Simulation summary

Task: estimate the r2SCAN result for Rb₂ZnO₂ (space group P2₁/c).
Answer: volume of the unit cell 840.4 Å³ and number of formula units Z 8

Task: estimate the r2SCAN+U result for Li₃V₂O₅ (space group P1).
Answer: unit cell volume (Z = 2) 171.2 Å³

Task: estimate the HSE06 result for YFe₂Ge₂ (space group I4/mmm).
Answer: volume of the conventional unit cell (Z = 2) 170.4 Å³

Task: estimate the GFN1-xTB (tight binding) result for GaN (space group P63/mmc).
Answer: volume of the unit cell 45.26 Å³ and number of formula units Z 2

Task: estimate the PET-MAD-S 1.6 (machine-learned potential) result for Cs₂KLa₃Te₆ (space group C2/m).
Answer: volume of the unit cell 1012 Å³, number of atoms in the cell 24 and volume per atom 42.17 Å³

Task: estimate the PBE result for TaMn (space group Pm3̄m).
Answer: volume of the unit cell 28.66 Å³, number of formula units Z 1 and volume per atom 14.33 Å³

Q: What does HSEsol give for MgGeSb2 (space group I-42d)?
A: The volume of the unit cell (Z = 4) is 488.8 Å³.

Q: What does PBE+D3(BJ) give for TiMo3S6Se2 (space group Cm)?
A: The unit cell volume (Z = 2) is 424.5 Å³.